Computed values

1. HfNbN₂ (space group No. 227): PBEsol E_f -1.54 eV per atom
2. HfV₂O₆ (space group No. 60): r2SCANh E_f -3.07 eV per atom
3. HfTi₂Hg₃ (space group No. 123): PET-OMat-S (machine-learned potential) E_f 0.01 eV per atom
4. La3Ag4Au2 (space group C2/m): r2SCAN E_f -0.51 eV per atom